When BeZnSeTe [P3m1] (at p = 0.5 GPa) is calculated with DFT-LDA, the cell volume per atom is 21 Å³ per atom.
We ran r2SCAN+rVV10 on Na3AuTe2 [R-3c] and found that its ΔE_f is -0.8 eV/atom.
When CsK3Bi2O5 [Cm] is calculated with r2SCAN meta-GGA, the m_e* at 15° from [101] is 1.0 m₀, the m_e* at 5° from [10−1] is 1.4 m₀ and the electron effective mass along [010] is 2.3 m₀.
When CsMoO(P2O7) [P2_1/c] is calculated with r2SCAN+U, the calculated band gap is 2.7 eV.